Calculated properties

AM05 gives CuAuSn (I4mm) a unit cell volume (Z = 2) of 103.8 Å³.
MACE-MPA-0 (machine-learned potential) gives NiAgCu4 (P-3m1) a cell volume of 77.76 Å³ and a number of atoms in the cell of 6.
PBEsol predicts that Na2NiO2 (Immm) has a volume of the unit cell of 122.3 Å³, a number of atoms in the cell of 10 and a volume per atom of 12.23 Å³.
r²SCAN gives TiSiC2 (P3m1) a unit cell volume (Z = 2) of 93.45 Å³ and a volume per atom of 11.68 Å³.
PBEsol gives CsRbMg2Br3I3 (P-6m2) a unit cell volume of 362.1 Å³, a number of atoms in the cell of 10 and a volume per atom of 36.21 Å³.
r²SCAN gives ThRh2Ge2 (I4/mmm) a conventional cell volume (Z = 2) of 181.1 Å³ and a volume per atom of 18.11 Å³.
r²SCAN predicts that Dy5Ho3N8 (R-3m) has a cell volume (hexagonal axes) of 695.0 Å³ and a number of formula units Z of 3.
PET-MAD-S 1.6 (machine-learned potential) predicts that Zn5S4Se (R3m) has a cell volume V (hexagonal axes) of 605.6 Å³, a number of formula units Z of 3 and a volume per atom of 20.19 Å³.
PBE gives ThBC (Cmcm) a volume of the unit cell of 174.8 Å³ and a number of atoms in the cell of 12.
PBE predicts that Ir3Ni3GeSi2 (P-6) has a unit-cell volume (9 atoms) of 115.4 Å³ and a volume per atom of 12.82 Å³.
PBEsol gives Ga2ScAlO6 (P1) a volume of the unit cell (Z = 2) of 215.7 Å³ and a volume per atom of 10.78 Å³.
r2SCAN+rVV10 predicts that Cu2HfBr6 (R-3) has a cell volume (hexagonal axes, 27 atoms) of 710.1 Å³ and a volume per atom of 26.30 Å³.
r2SCAN+U+rVV10 gives LiNi2O4 (Imma) a conventional cell volume of 255.9 Å³ and a number of formula units Z of 4.
r²SCAN gives Ge3Si3N8 (P-6) a volume of the conventional unit cell of 158.4 Å³, a number of formula units Z of 1 and a volume per atom of 11.31 Å³.
r2SCAN+rVV10 gives K2Pt5Cl12 (P-1) a cell volume (19 atoms) of 462.1 Å³ and a volume per atom of 24.32 Å³.
PBE+D3(BJ) predicts that AgCuAs2S2 (Pmn2_1) has a unit-cell volume (Z = 2) of 252.8 Å³ and a volume per atom of 21.07 Å³.